Simulation summary

Ga3N3Ta2V4 (#15) by r²SCAN → EFG tensor eigenvalue Vzz for Ta 2.77 ×10²¹ V/m², tantalum electric field gradient (EFG) asymmetry parameter 0.80, absolute value of the nuclear quadrupole coupling constant of tantalum 213 MHz, highest-frequency Ta NQR line 42.4 MHz
K2DyBiTe4 (P2/m) by r2SCAN+rVV10 → EFG tensor eigenvalue Vzz for Bi 5.88 ×10²¹ V/m², bismuth electric field gradient (EFG) asymmetry parameter 0.43, absolute value of the nuclear quadrupole coupling constant of bismuth 60.0 MHz, highest-frequency Bi NQR line 9.84 MHz
CuGdRbTe3 (#63) by r2SCAN+rVV10 → EFG tensor eigenvalue Vzz for Rb -1.19 ×10²¹ V/m², rubidium electric field gradient (EFG) asymmetry parameter 0.58, absolute value of the nuclear quadrupole coupling constant of rubidium 3.84 MHz, highest-frequency Rb NQR line 2.03 MHz, EFG tensor eigenvalue Vzz for Gd -3.04 ×10²¹ V/m², gadolinium electric field gradient (EFG) asymmetry parameter 0.42
BaSbF5 (Pbcm) by r²SCAN → EFG tensor eigenvalue Vzz for Ba 2.33 ×10²¹ V/m², barium electric field gradient (EFG) asymmetry parameter 0.71, absolute value of the nuclear quadrupole coupling constant of barium 13.3 MHz, highest-frequency Ba NQR line 7.19 MHz, EFG tensor eigenvalue Vzz for Sb -30.3 ×10²¹ V/m², antimony electric field gradient (EFG) asymmetry parameter 0.17
Ba2Ni5Sn4 (#12) by r²SCAN → EFG tensor eigenvalue Vzz for Ba -4.11 ×10²¹ V/m², barium electric field gradient (EFG) asymmetry parameter 0.58, absolute value of the nuclear quadrupole coupling constant of barium 23.5 MHz, highest-frequency Ba NQR line 12.4 MHz
HfSnS4 (P2/m) by r2SCAN+rVV10 → EFG tensor eigenvalue Vzz for Hf 8.09 ×10²¹ V/m², hafnium electric field gradient (EFG) asymmetry parameter 0.29, absolute value of the nuclear quadrupole coupling constant of hafnium 659 MHz, highest-frequency Hf NQR line 140 MHz, EFG tensor eigenvalue Vzz for Sn 5.71 ×10²¹ V/m², tin electric field gradient (EFG) asymmetry parameter 0.11
Pt4Sc2Si3 (#64) by r²SCAN → EFG tensor eigenvalue Vzz for Sc -2.03 ×10²¹ V/m², scandium electric field gradient (EFG) asymmetry parameter 0.30, absolute value of the nuclear quadrupole coupling constant of scandium 10.8 MHz, highest-frequency Sc NQR line 2.30 MHz
C11H10CuN4O5 (P-1) by r2SCAN+rVV10 → EFG tensor eigenvalue Vzz for Cu -12.1 ×10²¹ V/m², copper electric field gradient (EFG) asymmetry parameter 0.24, absolute value of the nuclear quadrupole coupling constant of copper 64.4 MHz, highest-frequency Cu NQR line 32.5 MHz